Computed values

Q: What does r²SCAN give for SrMg2InSi [I4mm]?
A: The interband ε_2 at 3 eV is 14 and the interband ε_2 at 5 eV is 5.1.

Q: What does r²SCAN give for Ba2 In1 Zn6 [P-3m1]?
A: The interband ε_2 at 3 eV is 9.6 and the interband ε_2 at 5 eV is 3.0.

Q: What does r²SCAN give for In8 Ni1 Y2 [P4/mmm]?
A: The interband ε_2 at 3 eV is 14 and the interband ε_2 at 5 eV is 7.2.

Q: What does r²SCAN give for La1 N1 Rh1 [P42/mmc]?
A: The interband ε_2 at 0.5 eV is 17, the interband ε_2 at 0.75 eV is 29, the interband ε_2 at 1 eV is 22, the interband ε_2 at 1.25 eV is 17, the interband ε_2 at 1.5 eV is 19 and the interband ε_2 at 2 eV is 17.

Q: What does r²SCAN give for rutile-type osmium dioxide?
A: The interband ε_2 at 0.5 eV is 52, the interband ε_2 at 0.75 eV is 32, the interband ε_2 at 1 eV is 24, the interband ε_2 at 1.25 eV is 24, the interband ε_2 at 1.5 eV is 18 and the interband ε_2 at 2 eV is 3.4.

Q: What does r²SCAN give for Au1 Ga4 Sc5 [P4/mmm]?
A: The interband ε_2 at 3 eV is 14 and the interband ε_2 at 5 eV is 8.8.

Q: What does r²SCAN give for Bi1 Ni1 Zr3 [P21/m]?
A: The interband ε_2 at 3 eV is 15 and the interband ε_2 at 5 eV is 9.5.

Q: What does r²SCAN give for Zr2VAg [P4/mmm]?
A: The interband ε_2 at 3 eV is 18 and the interband ε_2 at 5 eV is 7.9.

Q: What does r²SCAN give for CrSi [P4/nmm]?
A: The interband ε_2 at 0.5 eV is 52, the interband ε_2 at 0.75 eV is 45, the interband ε_2 at 1 eV is 39, the interband ε_2 at 1.25 eV is 26, the interband ε_2 at 1.5 eV is 32 and the interband ε_2 at 2 eV is 16.

Task: estimate the r²SCAN result for Co5 Fe1 [P4/mmm].
Answer: interband ε_2 at 0.5 eV 58, interband ε_2 at 0.75 eV 36, interband ε_2 at 1 eV 26, interband ε_2 at 1.25 eV 21, interband ε_2 at 1.5 eV 20 and interband ε_2 at 2 eV 22

Task: estimate the r²SCAN result for Ca1 Hg1 Li1 [Cmcm].
Answer: interband ε_2 at 0.5 eV 65, interband ε_2 at 0.75 eV 70, interband ε_2 at 1 eV 49, interband ε_2 at 1.25 eV 24, interband ε_2 at 1.5 eV 17 and interband ε_2 at 2 eV 9.8

Q: What does r²SCAN give for Ga3 Ni1 Sr1 [Cmcm]?
A: The interband ε_2 at 0.5 eV is 80, the interband ε_2 at 0.75 eV is 51, the interband ε_2 at 1 eV is 38, the interband ε_2 at 1.25 eV is 34, the interband ε_2 at 1.5 eV is 25 and the interband ε_2 at 2 eV is 17.